crystal & symmetry & method & electric field gradient Vzz at Mg [×10²¹ V/m²] & quadrupole asymmetry parameter for magnesium & magnitude of e²qQ/h at the Mg site [MHz] & highest NQR transition frequency for Mg [MHz] & electric field gradient Vzz at Ru [×10²¹ V/m²] & quadrupole asymmetry parameter for ruthenium \\
\hline
Y3MgRu2 & P4/mmm, No. 123 & r²SCAN & -0.05 & 0.00 & 0.259 & 0.078 & 2.11 & 0.00 \\